DFT results

Task: estimate the PBEsol result for C2HfMoW [R3m, rhombohedral].
Answer: formation enthalpy -0.24 eV/atom

Q: What does rVV10 give for Nb2C [Pnma]?
A: The formation enthalpy is -0.46 eV/atom.
Experiment gives Nb2C (phase not stated) a formation enthalpy of -45.4 kcal/mol (298 K).